compound	space group	functional	me* (DOS) [mₑ]	CB effective density of states at 300 K [cm⁻³]	gap to the next-higher conduction band [eV]	hole eff. mass [mₑ]	DOS effective mass m*_DOS (holes) [mₑ]	valence band effective density of states Nv at 300 K [cm⁻³]
AgInTeS	I212121	r2SCAN+rVV10	0.10	8.4e+17	1.88	0.98	1.7	5.5e+19